Within r²SCAN, NiPdTe (Pnma) is found to have an interband ε2 (3 eV) of 11 and an interband ε2 (5 eV) of 6.3.
AuGaSn (F-43m, No. 216) was studied in r²SCAN, where its interband ε2 (0.5 eV) equals 31, its interband ε2 (0.75 eV) equals 41, its interband ε2 (1 eV) equals 34, its interband ε2 (1.25 eV) equals 25, its interband ε2 (1.5 eV) equals 34 and its interband ε2 (2 eV) equals 36.
CaLaCu10 (Pmmm) was studied in r²SCAN, where its interband ε2 (0.5 eV) equals 116, its interband ε2 (0.75 eV) equals 58, its interband ε2 (1 eV) equals 35, its interband ε2 (1.25 eV) equals 21, its interband ε2 (1.5 eV) equals 13 and its interband ε2 (2 eV) equals 9.4.
Rh4Ir5 (Immm, No. 71) was studied in r²SCAN, where its interband ε2 (0.5 eV) equals 137, its interband ε2 (0.75 eV) equals 79, its interband ε2 (1 eV) equals 55, its interband ε2 (1.25 eV) equals 46, its interband ε2 (1.5 eV) equals 42 and its interband ε2 (2 eV) equals 36.
FeIr4Al5 (P4/mmm) was studied in r²SCAN, where its interband ε2 (0.5 eV) equals 21, its interband ε2 (0.75 eV) equals 15, its interband ε2 (1 eV) equals 17, its interband ε2 (1.25 eV) equals 18, its interband ε2 (1.5 eV) equals 19 and its interband ε2 (2 eV) equals 14.
Within r²SCAN, NiAu5In4 (C2/m, No. 12) is found to have an interband ε2 (3 eV) of 11 and an interband ε2 (5 eV) of 4.3.
Within r²SCAN, TaRh2Pt (P4/mmm, No. 123) is found to have an interband ε2 (0.5 eV) of 8.9, an interband ε2 (0.75 eV) of 26, an interband ε2 (1 eV) of 35, an interband ε2 (1.25 eV) of 36, an interband ε2 (1.5 eV) of 26 and an interband ε2 (2 eV) of 40.
Within r²SCAN, LaMgB (Cmcm) is found to have an interband ε2 (0.5 eV) of 58, an interband ε2 (0.75 eV) of 36, an interband ε2 (1 eV) of 33, an interband ε2 (1.25 eV) of 28, an interband ε2 (1.5 eV) of 24 and an interband ε2 (2 eV) of 14.
Co5Ga3 (Cmmm, No. 65) was studied in r²SCAN, where its interband ε2 (3 eV) equals 9.5 and its interband ε2 (5 eV) equals 7.2.
Within r²SCAN, TaVMo6 (Cmmm, No. 65) is found to have an interband ε2 (3 eV) of 22 and an interband ε2 (5 eV) of 18.
Within r²SCAN, HoZnSn2 (P4/nmm) is found to have an interband ε2 (3 eV) of 20 and an interband ε2 (5 eV) of 7.0.
Within r²SCAN, RhPt3B2 (Pm, No. 6) is found to have an interband ε2 (3 eV) of 11 and an interband ε2 (5 eV) of 10.
Within r²SCAN, Ag6ZnSb (P-1, No. 2) is found to have an interband ε2 (0.5 eV) of 59, an interband ε2 (0.75 eV) of 44, an interband ε2 (1 eV) of 42, an interband ε2 (1.25 eV) of 36, an interband ε2 (1.5 eV) of 31 and an interband ε2 (2 eV) of 20.
Within r²SCAN, Ca2Pt4GeSb3 (P-4m2, No. 115) is found to have an interband ε2 (3 eV) of 8.2 and an interband ε2 (5 eV) of 7.5.
Within r²SCAN, YRuGeSi (P21/m) is found to have an interband ε2 (3 eV) of 15 and an interband ε2 (5 eV) of 9.0.
SrMgPdGe2 (I-4m2, No. 119) was studied in r²SCAN, where its interband ε2 (0.5 eV) equals 29, its interband ε2 (0.75 eV) equals 31, its interband ε2 (1 eV) equals 23, its interband ε2 (1.25 eV) equals 15, its interband ε2 (1.5 eV) equals 9.1 and its interband ε2 (2 eV) equals 13.
MgZr2Zn2 (Cmmm) was studied in r²SCAN, where its interband ε2 (3 eV) equals 10 and its interband ε2 (5 eV) equals 8.8.
SrMg9In3 (C2/m) was studied in r²SCAN, where its interband ε2 (0.5 eV) equals 125, its interband ε2 (0.75 eV) equals 85, its interband ε2 (1 eV) equals 55, its interband ε2 (1.25 eV) equals 47, its interband ε2 (1.5 eV) equals 37 and its interband ε2 (2 eV) equals 20.
Within r²SCAN, Pt4InB (C2/c, No. 15) is found to have an interband ε2 (0.5 eV) of 86, an interband ε2 (0.75 eV) of 41, an interband ε2 (1 eV) of 26, an interband ε2 (1.25 eV) of 23, an interband ε2 (1.5 eV) of 19 and an interband ε2 (2 eV) of 15.
Mg6Zn7 (R-3m, No. 166) was studied in r²SCAN, where its interband ε2 (3 eV) equals 7.2 and its interband ε2 (5 eV) equals 1.5.
Within r²SCAN, CaCoPN (P4/nmm, No. 129) is found to have an interband ε2 (3 eV) of 7.0 and an interband ε2 (5 eV) of 5.4.
TiTa2Au (P4mm, No. 99) was studied in r²SCAN, where its interband ε2 (3 eV) equals 14 and its interband ε2 (5 eV) equals 9.4.
Within r²SCAN, HfCu4ZnAl2 (R-3m, No. 166) is found to have an interband ε2 (3 eV) of 13 and an interband ε2 (5 eV) of 8.5.
HfZrCo4B4 (P4/mmm, No. 123) was studied in r²SCAN, where its interband ε2 (0.5 eV) equals 20, its interband ε2 (0.75 eV) equals 16, its interband ε2 (1 eV) equals 17, its interband ε2 (1.25 eV) equals 20, its interband ε2 (1.5 eV) equals 20 and its interband ε2 (2 eV) equals 25.
Ir2PtZn8 (Cmmm, No. 65) was studied in r²SCAN, where its interband ε2 (0.5 eV) equals 66, its interband ε2 (0.75 eV) equals 46, its interband ε2 (1 eV) equals 46, its interband ε2 (1.25 eV) equals 31, its interband ε2 (1.5 eV) equals 26 and its interband ε2 (2 eV) equals 17.
Within r²SCAN, Ca4Zn3Sn (R-3m) is found to have an interband ε2 (0.5 eV) of 41, an interband ε2 (0.75 eV) of 15, an interband ε2 (1 eV) of 9.3, an interband ε2 (1.25 eV) of 10, an interband ε2 (1.5 eV) of 15 and an interband ε2 (2 eV) of 13.
Within r²SCAN, Y2NbRu2 (Immm, No. 71) is found to have an interband ε2 (3 eV) of 18 and an interband ε2 (5 eV) of 7.8.
Within r²SCAN, Ti5Os2 (R-3m, No. 166) is found to have an interband ε2 (3 eV) of 26 and an interband ε2 (5 eV) of 14.
Within r²SCAN, CaTa6C3S6 (C2/m) is found to have an interband ε2 (0.5 eV) of 11, an interband ε2 (0.75 eV) of 13, an interband ε2 (1 eV) of 7.6, an interband ε2 (1.25 eV) of 3.0, an interband ε2 (1.5 eV) of 1.9 and an interband ε2 (2 eV) of 3.2.
Rb2TlAg2Br7 (I4/mmm, No. 139) was studied in r²SCAN+rVV10, where its interband ε2 (3 eV) equals 0.21 and its interband ε2 (5 eV) equals 1.3.
Within r²SCAN, ZnTi4N2S (P-6m2) is found to have an interband ε2 (0.5 eV) of 59, an interband ε2 (0.75 eV) of 49, an interband ε2 (1 eV) of 45, an interband ε2 (1.25 eV) of 34, an interband ε2 (1.5 eV) of 27 and an interband ε2 (2 eV) of 19.
Within r²SCAN, ZrVAl (P4mm, No. 99) is found to have an interband ε2 (3 eV) of 20 and an interband ε2 (5 eV) of 8.1.